Calculated properties

rhombohedral CaIn₂P₂ [R3̄m], T = 300 K / r2SCAN+rVV10 / cubic forces at classical thermal displacements percent of harmonic: 20 / four phonon percent of heat carrying phonons scattering: 5 / tunnelling percent of conductivity: 1
cubic Ca₆SnO₈ [Fm3̄m], T = 600 K / r2SCAN meta-GGA / cubic forces at classical thermal displacements percent of harmonic: 23 / four phonon percent of heat carrying phonons scattering: 8 / tunnelling percent of conductivity: 12
triclinic Sc₄Zr₃O₁₂ (scandium zirconate) [P1̄], T = 600 K / r2SCAN meta-GGA / cubic forces at classical thermal displacements percent of harmonic: 19 / four phonon percent of heat carrying phonons scattering: 24 / tunnelling percent of conductivity: 53
melilite-type La₂Be₂GeO₇, T = 300 K / r2SCAN meta-GGA / cubic forces at classical thermal displacements percent of harmonic: 16 / four phonon percent of heat carrying phonons scattering: 4 / tunnelling percent of conductivity: 6
triclinic BaSc₂(P₂O₇)₂ [P1̄], T = 300 K / r2SCAN meta-GGA / cubic forces at classical thermal displacements percent of harmonic: 13 / four phonon percent of heat carrying phonons scattering: 11 / tunnelling percent of conductivity: 13
orthorhombic CuGaTeS [I2₁2₁2₁], T = 300 K / r2SCAN meta-GGA / cubic forces at classical thermal displacements percent of harmonic: 21 / four phonon percent of heat carrying phonons scattering: 13 / tunnelling percent of conductivity: 2
orthorhombic HoGaO₃ [Pnma], T = 600 K / r2SCAN meta-GGA / cubic forces at classical thermal displacements percent of harmonic: 20 / four phonon percent of heat carrying phonons scattering: 14 / tunnelling percent of conductivity: 21
monoclinic LaY₃Se₆ [P2₁/m], T = 300 K / r2SCAN+rVV10 / cubic forces at classical thermal displacements percent of harmonic: 18 / four phonon percent of heat carrying phonons scattering: 5 / tunnelling percent of conductivity: 9
AgRuTeO6 [P-31c], at 600 K / r2SCAN meta-GGA / cubic forces at classical thermal displacements percent of harmonic: 21 / four phonon percent of heat carrying phonons scattering: 20 / tunnelling percent of conductivity: 12
orthorhombic Cu₂ZnO₃ [Pmmn], T = 300 K / r2SCAN meta-GGA / cubic forces at classical thermal displacements percent of harmonic: 21 / four phonon percent of heat carrying phonons scattering: 18 / tunnelling percent of conductivity: 3
tetragonal Ba₃Sc₂S₆ [I4/mmm], T = 300 K / r2SCAN+rVV10 / cubic forces at classical thermal displacements percent of harmonic: 18 / four phonon percent of heat carrying phonons scattering: 12 / tunnelling percent of conductivity: 10
monoclinic Y₂(CN₂)₃ (yttrium carbodiimide) [C2/m], T = 600 K / r2SCAN meta-GGA / cubic forces at classical thermal displacements percent of harmonic: 21 / four phonon percent of heat carrying phonons scattering: 19 / tunnelling percent of conductivity: 10
hexagonal Y₃MgAlS₇ [P6₃], T = 300 K / r2SCAN meta-GGA / cubic forces at classical thermal displacements percent of harmonic: 17 / four phonon percent of heat carrying phonons scattering: 4 / tunnelling percent of conductivity: 14
orthorhombic SrCaPb [Pnma], T = 300 K / r2SCAN meta-GGA / cubic forces at classical thermal displacements percent of harmonic: 19 / four phonon percent of heat carrying phonons scattering: 11 / tunnelling percent of conductivity: 4
rhombohedral CoAuO₂ [R3̄m], T = 600 K / r2SCAN+U / cubic forces at classical thermal displacements percent of harmonic: 18 / four phonon percent of heat carrying phonons scattering: 13 / tunnelling percent of conductivity: 0.00
trigonal Na₂GeTeO₆ [P3̄1c], T = 600 K / r2SCAN meta-GGA / cubic forces at classical thermal displacements percent of harmonic: 18 / four phonon percent of heat carrying phonons scattering: 14 / tunnelling percent of conductivity: 13